Computed values

When Hf3Pd (Cmcm) is calculated with DFT (r2SCAN), the plasma frequency is 2.39 eV, the rms Fermi velocity is 2.26 ×10⁵ m/s, the resistivity times mean free path is 21.3 ×10⁻¹⁶ Ω m², the lowest plasma frequency is 1.95 eV, the highest plasma frequency is 2.90 eV and the resistivity times mean free path along best axis is 14.4 ×10⁻¹⁶ Ω m².

We ran DFT (r2SCAN) on Fr2RbLaF6 (No. 225) and found that its energy above hull is 32 meV/atom, its density is 5.24 g/cm³ and its formation energy with spin-orbit coupling is -3.476 eV/atom.